DFT results

r2SCAN+rVV10 run on CdSb₂O₆ (space group No. 162) finished: density = 6.57 g/cm³, energy above competing phases = 6 meV/atom, cohesive energy = 4.27 eV/atom
r²SCAN run on LaIr3Ga2 (space group P6/mmm) finished: density = 13.40 g/cm³, cohesive energy = 5.91 eV/atom, states at Fermi level = 0.56 per eV per atom
PBEsol run on intermetallic La₄Pt₃ (space group No. 220) finished: density = 10.36 g/cm³, states at Fermi level = 1.10 per eV per atom
r2SCAN+rVV10 run on TiVO4 (space group Cmc21) finished: density = 3.90 g/cm³, cohesive energy = 6.53 eV/atom
PBEsol run on HfTi2C3 (space group P-3m1) finished: density = 8.035 g/cm³, mean distance to the nearest neighbour = 2.190 Å, lattice constant a = 3.120 Å, lattice constant c = 7.605 Å, mean distance from the Hf site to its 6 nearest neighbours = 2.257 Å
r²SCAN run on stannic oxide (space group No. 122), no spin finished: density = 3.73 g/cm³, cohesive energy = 4.38 eV/atom [lab value: SnO2 (cassiterite, P42/mnm): density = 6.993 g/cm³; SnO2 (tetragonal, P42/mnm): cohesive energy = 4.7372 eV per atom (0 K)]
r2SCAN+rVV10 run on Zr7P6Te2 (space group P-3m1) finished: density = 5.81 g/cm³, energy above competing phases = 31 meV/atom, cohesive energy = 5.99 eV/atom, states at Fermi level = 0.42 per eV per atom
r²SCAN run on ordered Mg₀.₇₅Cd₀.₂₅S (space group No. 215) finished: density = 2.79 g/cm³, energy above competing phases = 24 meV/atom, cohesive energy = 3.69 eV/atom